First-principles data

According to r2SCAN meta-GGA, Y3Zn3Ge2 (space group Cmcm) has a bulk resistivity times mean free path along the axis where the product is largest of 39.7 ×10⁻¹⁶ Ω m².
At the r2SCAN meta-GGA level, Pt12Ga3Si (space group P4/mmm) shows a bulk resistivity times mean free path along the axis where the product is largest of 17.9 ×10⁻¹⁶ Ω m².
At the r2SCAN meta-GGA level, LaMg2Al2 (space group I4/mmm) shows a bulk resistivity times mean free path along the axis where the product is largest of 28.9 ×10⁻¹⁶ Ω m².
According to r2SCAN meta-GGA, Y5GaS4 (space group I4/m) has a bulk resistivity times mean free path along the axis where the product is largest of 25.3 ×10⁻¹⁶ Ω m².
At the r2SCAN meta-GGA level, Hf2NiGe2 (space group C2/m) shows a bulk resistivity times mean free path along the axis where the product is largest of 27.5 ×10⁻¹⁶ Ω m².
At the r2SCAN meta-GGA level, La2Rh3PtP4 (space group P-4m2) shows a bulk resistivity times mean free path along the axis where the product is largest of 62.4 ×10⁻¹⁶ Ω m².
According to r2SCAN meta-GGA, LaMgGe2 (space group I4_1/amd) has a bulk resistivity times mean free path along the axis where the product is largest of 60.9 ×10⁻¹⁶ Ω m².
According to r2SCAN meta-GGA, La3RhPt (space group P21/m) has a bulk resistivity times mean free path along the axis where the product is largest of 37.1 ×10⁻¹⁶ Ω m².